DFT results

Compound & Space group & Functional & Result \\
\hline
YMg2Cr3S8 & R-3m & r2SCAN meta-GGA & κ-weighted median phonon MFP (r2SCAN, BTE, 300 K) 110.8 nm; four-phonon contribution to the total scattering rate of heat-carrying phonons at 300 K (BTE, r2SCAN) 5.9 %; lattice thermal conductivity enhancement on isotopic purification at 300 K (r2SCAN) 1.16 % \\
MnZr2Se4 & C2/m & r2SCAN meta-GGA & κ-weighted median phonon MFP (r2SCAN, BTE, 300 K) 25.4 nm; four-phonon contribution to the total scattering rate of heat-carrying phonons at 300 K (BTE, r2SCAN) 6.2 % \\
Ti3Al2O & P4_132 & r2SCAN meta-GGA & κ-weighted median phonon MFP (r2SCAN, BTE, 300 K) 60.9 nm; four-phonon contribution to the total scattering rate of heat-carrying phonons at 300 K (BTE, r2SCAN) 3.0 % \\